Calculated properties

With r2SCAN meta-GGA, we obtain for Ta2Se (P4/mmm) a net moment of 0.00 μB per formula unit. With r²SCAN+U, we obtain for Fe2VO5 (P4122) a magnetic moment of 0.00 μB per formula unit. Calculations on TlInF4 (P21/m) with r²SCAN+rVV10 yield a magnetic moment per formula unit of 0.00 μB. Calculations on Li4NiPd3O8 (C2/m) with r²SCAN+U yield a net moment of 0.00 μB/formula unit. Calculations on La3NdTe4Cl4 (P-1) with HSE06 hybrid DFT (remark: another spin order may be lower) yield a total spin moment per formula unit of 3.0 μB. Calculations on TiTaO4 (P2/c) with r²SCAN+D3(BJ)-ATM yield a net moment per formula unit of 1.00 μB. With r²SCAN+rVV10, we obtain for YNiTiS5 (P3) a net moment per formula unit of 0.30 μB. With r²SCAN+U, we obtain for ZnV2O4 (I41/a) a net magnetic moment of 0.00 μB/formula unit. Calculations on Mn2Fe2PdPt5Ni6 (Fmm2) with BEEF-vdW (remark: another spin order may be lower) yield a total magnetic moment of 19.63 μB/formula unit. Calculations on K2Ni2Si2O7 (P-31m) with r2SCAN meta-GGA yield a total spin moment of 0.00 μB/formula unit. With DFT (PBEsol), we obtain for La2BC (C2/m) a total spin moment per formula unit of 0.00 μB. With r²SCAN+rVV10, we obtain for Li4TaCu3P4 (P-43m) a total magnetic moment of 0.00 μB per formula unit. Calculations on La2CoTiS5 (Pnnm) with r²SCAN+rVV10 yield a net magnetic moment of 0.00 μB/formula unit. With PBE+U, we obtain for CsMgMnF6 (Imma) a total spin moment per formula unit of 0.00 μB. Calculations on Hg4F9 (P-42m) with r2SCAN meta-GGA yield a total spin moment of 1.00 μB/formula unit. With r²SCAN+rVV10, we obtain for Fr2FeS2 (Ibam) a net moment per formula unit of 4.0 μB.